pyrite-type PdN2 (Pa-3), electrons
functional: HSE06 + spin-orbit coupling
highest power factor over relaxation time (300 K): 90 ×10¹⁰ W/(m K² s)
highest power factor over relaxation time (600 K): 160 ×10¹⁰ W/(m K² s)
highest power factor over relaxation time (900 K): 220 ×10¹⁰ W/(m K² s)

triclinic CaP3 (P-1), mobile holes (h⁺)
functional: r2SCAN + spin-orbit coupling
remark: The undoped crystal's own electrons and holes change the coefficient by 10 μV/K or more up to 10¹⁹ per cm³ at 300 K, up to 10²⁰ at 600 K and up to 10²⁰ at 900 K, and the second set's often at heavier doping and lower temperature too. Those values, of which some even have their sign reversed, hang on the gap, and on giving electrons and holes the same relaxation time. r2SCAN usually makes a gap too narrow. HSE06 gives these bands a gap of 0.33 eV
highest power factor over relaxation time (300 K): 5.9 ×10¹⁰ W/(m K² s)
highest power factor over relaxation time (600 K): 18 ×10¹⁰ W/(m K² s)
highest power factor over relaxation time (900 K): 30 ×10¹⁰ W/(m K² s)

Al3AsTe3 (Cm), electrons
functional: HSE06 + spin-orbit coupling
highest power factor over relaxation time (300 K): 10 ×10¹⁰ W/(m K² s)
highest power factor over relaxation time (600 K): 32 ×10¹⁰ W/(m K² s)
highest power factor over relaxation time (900 K): 65 ×10¹⁰ W/(m K² s)

orthorhombic IrSbSe (Pca2_1), mobile holes (h⁺)
functional: HSE06 + spin-orbit coupling
highest power factor over relaxation time (300 K): 30 ×10¹⁰ W/(m K² s)
highest power factor over relaxation time (600 K): 57 ×10¹⁰ W/(m K² s)
highest power factor over relaxation time (900 K): 69 ×10¹⁰ W/(m K² s)

RbMo3Se3 (P63/m), holes
functional: r2SCAN + spin-orbit coupling
remark: The undoped crystal's own electrons and holes change the coefficient by 10 μV/K or more up to 10²⁰ per cm³ at 300 K, up to 10²⁰ at 600 K and up to 10²⁰ at 900 K, and the second set's often at heavier doping and lower temperature too. Those values, of which some even have their sign reversed, hang on the gap, and on giving electrons and holes the same relaxation time. r2SCAN can close a real gap. HSE06 gives these bands no gap
highest power factor over relaxation time (600 K): 0.74 ×10¹⁰ W/(m K² s)
highest power factor over relaxation time (900 K): 0.038 ×10¹⁰ W/(m K² s)

orthorhombic Ga2SrTe4 (Cccm), electrons in the conduction band
functional: r2SCAN + spin-orbit coupling
remark: The undoped crystal's own electrons and holes change the coefficient by 10 μV/K or more up to 10¹⁸ per cm³ at 600 K and up to 10¹⁹ at 900 K, and the second set's often at heavier doping and lower temperature too. Those values hang on the gap, and on giving electrons and holes the same relaxation time. r2SCAN usually makes a gap too narrow. HSE06 gives these bands a gap of 0.85 eV
highest power factor over relaxation time (300 K): 2.0 ×10¹⁰ W/(m K² s)
highest power factor over relaxation time (600 K): 5.4 ×10¹⁰ W/(m K² s)
highest power factor over relaxation time (900 K): 9.5 ×10¹⁰ W/(m K² s)

monoclinic PtGeO4 (C2/m), electrons in the conduction band
functional: HSE06 + spin-orbit coupling
highest power factor over relaxation time (300 K): 5.6 ×10¹⁰ W/(m K² s)
highest power factor over relaxation time (600 K): 25 ×10¹⁰ W/(m K² s)
highest power factor over relaxation time (900 K): 48 ×10¹⁰ W/(m K² s)

phenakite (Be2SiO4), mobile holes (h⁺)
functional: r2SCAN + spin-orbit coupling
highest power factor over relaxation time (300 K): 16 ×10¹⁰ W/(m K² s)
highest power factor over relaxation time (600 K): 27 ×10¹⁰ W/(m K² s)
highest power factor over relaxation time (900 K): 32 ×10¹⁰ W/(m K² s)

tetragonal BeMgSi2P4 (I-4), mobile holes (h⁺)
functional: r2SCAN + spin-orbit coupling
highest power factor over relaxation time (300 K): 25 ×10¹⁰ W/(m K² s)
highest power factor over relaxation time (600 K): 69 ×10¹⁰ W/(m K² s)
highest power factor over relaxation time (900 K): 100 ×10¹⁰ W/(m K² s)

tetragonal SnGaCuSe4 (I-4), mobile holes (h⁺)
functional: HSE06 + spin-orbit coupling
highest power factor over relaxation time (with a coefficient of at least 100 microvolt per K, 300 K): 9.6 ×10¹⁰ W/(m K² s)

Al5P3Se3 (Pmm2), electrons
functional: HSE06 + spin-orbit coupling
highest power factor over relaxation time (with a coefficient of at least 100 microvolt per K, 300 K): 4.8 ×10¹⁰ W/(m K² s)
highest power factor over relaxation time (with a coefficient of at least 100 microvolt per K, 600 K): 19 ×10¹⁰ W/(m K² s)

Y2Ge2O7 (P43212), holes
functional: r2SCAN + spin-orbit coupling
remark: The holes are so heavy that they may hop rather than move in bands, which the calculation assumes
highest power factor over relaxation time (300 K): 7.1 ×10¹⁰ W/(m K² s)
highest power factor over relaxation time (600 K): 7.6 ×10¹⁰ W/(m K² s)

chalcopyrite BeSnAs2 (I-42d), holes
functional: HSE06 + spin-orbit coupling
highest power factor over relaxation time (with a coefficient of at least 100 microvolt per K, 300 K): 6.0 ×10¹⁰ W/(m K² s)
highest power factor over relaxation time (with a coefficient of at least 100 microvolt per K, 600 K): 22 ×10¹⁰ W/(m K² s)
highest power factor over relaxation time (with a coefficient of at least 100 microvolt per K, 900 K): 52 ×10¹⁰ W/(m K² s)

cubic Zn4B6O12Te (I-43m), mobile holes (h⁺)
functional: HSE06 + spin-orbit coupling
remark: The holes are so heavy that they may hop rather than move in bands, which the calculation assumes
highest power factor over relaxation time (300 K): 17 ×10¹⁰ W/(m K² s)
highest power factor over relaxation time (600 K): 16 ×10¹⁰ W/(m K² s)
highest power factor over relaxation time (900 K): 13 ×10¹⁰ W/(m K² s)

triclinic W2ScCuO8 (P-1), mobile holes (h⁺)
functional: r2SCAN + spin-orbit coupling
remark: The undoped crystal's own electrons and holes change the coefficient by 10 μV/K or more up to 10¹⁹ per cm³ at 900 K, and the second set's often at heavier doping and lower temperature too. Those values, of which some even have their sign reversed, hang on the gap, and on giving electrons and holes the same relaxation time. r2SCAN usually makes a gap too narrow. HSE06 gives these bands a gap of 2.08 eV
highest power factor over relaxation time (300 K): 6.7 ×10¹⁰ W/(m K² s)
highest power factor over relaxation time (600 K): 12 ×10¹⁰ W/(m K² s)
highest power factor over relaxation time (900 K): 12 ×10¹⁰ W/(m K² s)

stannite Cu2ZnGeS4 (I-42m), electrons
functional: HSE06 + spin-orbit coupling
highest power factor over relaxation time (300 K): 4.8 ×10¹⁰ W/(m K² s)
highest power factor over relaxation time (600 K): 15 ×10¹⁰ W/(m K² s)
highest power factor over relaxation time (900 K): 28 ×10¹⁰ W/(m K² s)

Sc2Te3 (C2/m), electrons
functional: HSE06 + spin-orbit coupling
highest power factor over relaxation time (300 K): 11 ×10¹⁰ W/(m K² s)
highest power factor over relaxation time (600 K): 29 ×10¹⁰ W/(m K² s)
highest power factor over relaxation time (900 K): 45 ×10¹⁰ W/(m K² s)

rhombohedral HfMgBi2O6 (R3), electrons in the conduction band
functional: HSE06 + spin-orbit coupling
highest power factor over relaxation time (300 K): 9.6 ×10¹⁰ W/(m K² s)
highest power factor over relaxation time (600 K): 23 ×10¹⁰ W/(m K² s)
highest power factor over relaxation time (900 K): 33 ×10¹⁰ W/(m K² s)

triclinic C14H24Ag2F4O4S4 (P-1), mobile holes (h⁺)
functional: HSE06 + spin-orbit coupling
highest power factor over relaxation time (300 K): 5.6 ×10¹⁰ W/(m K² s)
highest power factor over relaxation time (600 K): 6.9 ×10¹⁰ W/(m K² s)
highest power factor over relaxation time (900 K): 7.1 ×10¹⁰ W/(m K² s)

tetragonal Ga3Ag3SiSe8 (P-4), mobile holes (h⁺)
functional: r2SCAN + spin-orbit coupling
highest power factor over relaxation time (300 K): 15 ×10¹⁰ W/(m K² s)
highest power factor over relaxation time (600 K): 23 ×10¹⁰ W/(m K² s)
highest power factor over relaxation time (900 K): 25 ×10¹⁰ W/(m K² s)

LiNbO3-type PbZnO3 (R3c), electrons
functional: HSE06 + spin-orbit coupling
highest power factor over relaxation time (300 K): 1.8 ×10¹⁰ W/(m K² s)
highest power factor over relaxation time (600 K): 4.9 ×10¹⁰ W/(m K² s)
highest power factor over relaxation time (900 K): 8.9 ×10¹⁰ W/(m K² s)

orthorhombic YOF (Pnma), mobile holes (h⁺)
functional: HSE06 + spin-orbit coupling
highest power factor over relaxation time (300 K): 35 ×10¹⁰ W/(m K² s)
highest power factor over relaxation time (600 K): 71 ×10¹⁰ W/(m K² s)
highest power factor over relaxation time (900 K): 90 ×10¹⁰ W/(m K² s)

orthorhombic BiAg5Se4 (Immm), electrons in the conduction band
functional: HSE06 + spin-orbit coupling
highest power factor over relaxation time (with a coefficient of at least 100 microvolt per K, 300 K): 8.4 ×10¹⁰ W/(m K² s)
highest power factor over relaxation time (with a coefficient of at least 100 microvolt per K, 600 K): 22 ×10¹⁰ W/(m K² s)

orthorhombic ZrCuBiS4 (Imma), electrons in the conduction band
functional: r2SCAN + spin-orbit coupling
remark: The undoped crystal's own electrons and holes change the coefficient by 10 μV/K or more up to 10¹⁸ per cm³ at 600 K and up to 10¹⁹ at 900 K, and the second set's often at heavier doping and lower temperature too. Those values hang on the gap, and on giving electrons and holes the same relaxation time. r2SCAN usually makes a gap too narrow. HSE06 gives these bands a gap of 0.87 eV
highest power factor over relaxation time (300 K): 4.9 ×10¹⁰ W/(m K² s)
highest power factor over relaxation time (600 K): 13 ×10¹⁰ W/(m K² s)
highest power factor over relaxation time (900 K): 22 ×10¹⁰ W/(m K² s)